Simulation summary

AuScPb2 (Fm-3m) was studied in LDA, where its unit cell volume equals 358.4 Å³, its number of formula units Z equals 4 and its volume per atom equals 22.40 Å³.